Simulation summary

We ran r2SCAN+rVV10 on non-crystalline La0.56Sr0.19Zr0.17Ti0.08Ox (remark: a learned potential made the glass) and found that its vibrational specific heat (harmonic, T = 500 K) is 0.424 J/g·K and its vibrational specific heat (harmonic, T = 600 K) is 0.433 J/g·K. When a-Co0.55B0.22Hf0.18Sc0.05 is calculated with DFT (r2SCAN) (remark: a learned potential made the glass), the vibrational specific heat (harmonic, T = 500 K) is 0.340 J/g·K and the vibrational specific heat (harmonic, T = 600 K) is 0.346 J/g·K. We ran DFT (r2SCAN) on a-Co0.7B0.23C0.07 (remark: a learned potential made the glass) and found that its vibrational specific heat (harmonic, T = 100 K) is 0.217 J/g·K, its vibrational specific heat (harmonic, T = 150 K) is 0.319 J/g·K, its vibrational specific heat (harmonic, T = 200 K) is 0.386 J/g·K, its vibrational specific heat (harmonic, T = 250 K) is 0.431 J/g·K, its vibrational specific heat (harmonic, T = 300 K) is 0.462 J/g·K and its vibrational specific heat (harmonic, T = 400 K) is 0.499 J/g·K. When a-Co0.57Cr0.3B0.13 is calculated with DFT (r2SCAN) (remark: a learned potential made the glass), the vibrational specific heat (harmonic, T = 100 K) is 0.234 J/g·K, the vibrational specific heat (harmonic, T = 150 K) is 0.329 J/g·K, the vibrational specific heat (harmonic, T = 200 K) is 0.382 J/g·K, the vibrational specific heat (harmonic, T = 250 K) is 0.414 J/g·K, the vibrational specific heat (harmonic, T = 300 K) is 0.435 J/g·K and the vibrational specific heat (harmonic, T = 400 K) is 0.458 J/g·K. When amorphous Al43Si34Y23 oxide is calculated with r2SCAN+rVV10 (remark: a learned potential made the glass), the vibrational specific heat (harmonic, T = 500 K) is 0.809 J/g·K and the vibrational specific heat (harmonic, T = 600 K) is 0.852 J/g·K. We ran DFT (r2SCAN) on a-Co0.75B0.2Ta0.05 (remark: a learned potential made the glass) and found that its vibrational specific heat (harmonic, T = 100 K) is 0.204 J/g·K, its vibrational specific heat (harmonic, T = 150 K) is 0.287 J/g·K, its vibrational specific heat (harmonic, T = 200 K) is 0.337 J/g·K, its vibrational specific heat (harmonic, T = 250 K) is 0.368 J/g·K, its vibrational specific heat (harmonic, T = 300 K) is 0.389 J/g·K and its vibrational specific heat (harmonic, T = 400 K) is 0.412 J/g·K. When a-Fe0.64Ni0.21B0.15 is calculated with DFT (r2SCAN) (remark: a learned potential made the glass), the vibrational specific heat (harmonic, T = 500 K) is 0.479 J/g·K and the vibrational specific heat (harmonic, T = 600 K) is 0.486 J/g·K. When amorphous Si71Mg29 oxide is calculated with r2SCAN+rVV10 (remark: a learned potential made the glass), the vibrational specific heat (harmonic, T = 100 K) is 0.273 J/g·K, the vibrational specific heat (harmonic, T = 150 K) is 0.437 J/g·K, the vibrational specific heat (harmonic, T = 200 K) is 0.573 J/g·K, the vibrational specific heat (harmonic, T = 250 K) is 0.683 J/g·K, the vibrational specific heat (harmonic, T = 300 K) is 0.774 J/g·K and the vibrational specific heat (harmonic, T = 400 K) is 0.909 J/g·K.